Simulation summary

Experiment gives unstrained TaC (Fm-3m) an electron–phonon coupling constant of 0.62. Experiment gives unstrained TaC (NaCl type, Fm-3m) a resistivity of 30 μΩ cm. Experiment gives unstrained TaC (fcc, Fm-3m) a resistivity of 30 μΩ cm (293 K). Calculations on rock-salt TaC in Fm-3m (-0.5% biaxial strain in the (001) plane) with DFT-PBEsol yield a lowest zone-center optical phonon frequency (negative if imaginary) of 558.6 cm^-1, a phonon-limited basal-plane resistivity at 300 K of 13.91 μΩ-cm, a c-axis electron-phonon resistivity at 300 K of 15.18 μΩ-cm, an electron-phonon mass enhancement parameter λ of 0.741 and an electronic mean free path at T = 300 K of 4.955 nm.
With DFT-PBEsol, we obtain for dicalcium nitride in R-3m a lowest zone-center optical phonon frequency (negative if imaginary) of 170.8 cm^-1.
With DFT-PBEsol, we obtain for scandium tantalate in Pnc2 (+0.8% uniaxial strain along [001]) a lowest zone-center optical phonon frequency (negative if imaginary) of 133.0 cm^-1.
With DFT-PBEsol, we obtain for 3R-silver indium oxide a lowest zone-center optical phonon frequency (negative if imaginary) of 84.17 cm^-1, an average lattice thermal conductivity at 300 K of 18.95 W m-1 K-1, a κL (⊥ c, 300 K) of 16.46 W m-1 K-1, a c-axis component of the lattice thermal conductivity tensor at 300 K of 23.93 W m-1 K-1 and a directionally averaged lattice thermal conductivity at 300 K without isotope scattering of 19.04 W m-1 K-1.